Calculated properties

YCr0.25P0.75O4 in I41/amd, random alloy | r²SCAN+U | mean nearest neighbour distances (Cr–O) 1.69 Å | mean nearest neighbour distances (P–O) 1.54 Å
CuGa0.875Al0.125Te2 in I-42d, random solid solution | r²SCAN+rVV10 | mean nearest neighbour distances (Al–Te) 2.63 Å | mean nearest neighbour distances (Ga–Te) 2.64 Å
Sr0.5Ba0.5NbO3 in Pm-3m, random alloy | DFT-r2SCAN | mean nearest neighbour distances (Sr–O) 2.86 Å | mean nearest neighbour distances (Ba–O) 2.90 Å
Co0.75Zn0.25TiO3 in R-3, random alloy | r²SCAN+U | mean nearest neighbour distances (Co–O) 2.12 Å | mean nearest neighbour distances (Zn–O) 2.13 Å
Cu2Hg0.5Mn0.5SiSe4 in Pmn21, random solid solution | DFT-r2SCAN | mean nearest neighbour distances (Hg–Se) 2.68 Å | mean nearest neighbour distances (Mn–Se) 2.56 Å
Ca0.375Sr0.625SiO3 in P-1, random alloy | DFT-r2SCAN | mean nearest neighbour distances (Ca–O) 2.48 Å | mean nearest neighbour distances (Sr–O) 2.58 Å
Mn0.25Cr0.75B4 in Pnnm, random solid solution | DFT-r2SCAN | mean nearest neighbour distances (Cr–B) 2.16 Å | mean nearest neighbour distances (Mn–B) 2.16 Å
Cr0.375Hf0.625O2 in P21/c, random solid solution | DFT-r2SCAN | mean nearest neighbour distances (Hf–O) 2.12 Å | mean nearest neighbour distances (Cr–O) 2.02 Å
Mo0.5Nb0.5Se2 in R3m, random alloy | r²SCAN+rVV10 | mean nearest neighbour distances (Mo–Se) 2.54 Å | mean nearest neighbour distances (Nb–Se) 2.58 Å
LuCo0.25V0.75O3 in Pnma, random solid solution | r²SCAN+U | mean nearest neighbour distances (V–O) 1.99 Å | mean nearest neighbour distances (Co–O) 2.07 Å
Nb0.5Cr0.5 in Im-3m, random alloy | DFT-r2SCAN | mean nearest neighbour distances (Nb–Nb) 2.77 Å | mean nearest neighbour distances (Nb–Cr) 2.73 Å | mean nearest neighbour distances (Cr–Cr) 2.68 Å
Zr0.267Nb0.733C in Fm-3m, random solid solution | DFT-r2SCAN | mean nearest neighbour distances (Nb–C) 2.26 Å | mean nearest neighbour distances (Zr–C) 2.30 Å